| formula | space group | method | result |
|---|---|---|---|
| SrCaGaSi | Amm2, #38 | r2SCAN | abs. cross section per particle volume (small sphere in water, 400–700 nm) 15 μm²/μm³; abs. cross section per particle volume (small sphere in water, 700–1350 nm) 5.5 μm²/μm³ |
| SnSiO3 | R3m | PBEsol | average ε∞ 6.930; long-wavelength refractive index n∞ averaged over polarisation directions 2.633 |